At the r2SCAN level, cubic Nb15Ru (space group Pm-3m, No. 221) shows a colour CIELAB (L*) of 82, a colour CIELAB (a*) of 0.00, a colour CIELAB (b*) of 2 and a colour CIELAB (C*) of 2.

According to r2SCAN, tetragonal Sc3Zr2Ag (space group P4/mmm, No. 123) has a colour CIELAB (L*) of 79, a colour CIELAB (a*) of -1, a colour CIELAB (b*) of 1 and a colour CIELAB (C*) of 1.

According to r2SCAN, Au2Zn (space group P63/mmc) has a colour CIELAB (L*) of 89, a colour CIELAB (a*) of 2, a colour CIELAB (b*) of 16 and a colour CIELAB (C*) of 16.

At the r2SCAN level, tetragonal GaTi8N4 (space group I4/m, No. 87) shows a colour CIELAB (L*) of 76, a colour CIELAB (a*) of 1, a colour CIELAB (b*) of 2 and a colour CIELAB (C*) of 2.

At the r2SCAN level, hexagonal SrNi6Ga4 (space group P-6m2, No. 187) shows a colour CIELAB (L*) of 79, a colour CIELAB (a*) of -1, a colour CIELAB (b*) of 8 and a colour CIELAB (C*) of 8.

At the r2SCAN level, orthorhombic ScFe6Ga6 (space group Immm, No. 71) shows a colour CIELAB (L*) of 78, a colour CIELAB (a*) of 1, a colour CIELAB (b*) of 6 and a colour CIELAB (C*) of 6.

According to r2SCAN, cubic PtCu2Au (space group Fm-3m, No. 225) has a colour CIELAB (L*) of 82, a colour CIELAB (a*) of 0.00, a colour CIELAB (b*) of 8 and a colour CIELAB (C*) of 8.

At the r2SCAN level, Sr2CaPt4In3 (space group P-4m2) shows a colour CIELAB (L*) of 78, a colour CIELAB (a*) of 0.00, a colour CIELAB (b*) of 15 and a colour CIELAB (C*) of 15.

According to r2SCAN, Y2AuAl8 (space group P4/mmm) has a colour CIELAB (L*) of 80, a colour CIELAB (a*) of -1, a colour CIELAB (b*) of -5 and a colour CIELAB (C*) of 5.

According to r2SCAN, Hf3Pd2Ga4 (space group C2/m) has a colour CIELAB (L*) of 75, a colour CIELAB (a*) of 1, a colour CIELAB (b*) of 3 and a colour CIELAB (C*) of 3.

According to r2SCAN, cubic Ti3SnH (space group Pm-3m, No. 221) has a colour CIELAB (L*) of 78, a colour CIELAB (b*) of 5 and a colour CIELAB (C*) of 6.

At the r2SCAN+rVV10 level, SrLaY2Se4 (space group P2/m) shows a colour CIELAB (L*) of 60, a colour CIELAB (a*) of 13, a colour CIELAB (b*) of 50 and a colour CIELAB (C*) of 52.